Calculated properties

SnReS2Se2 (P3m1) by optB88-vdW => unit-cell volume 134.0 Å³, number of atoms in the cell 6, volume per atom 22.33 Å³
Rb3NbSeTe3 (R3m) by r²SCAN => cell volume V (hexagonal axes) 1011 Å³, number of formula units Z 3, volume per atom 42.13 Å³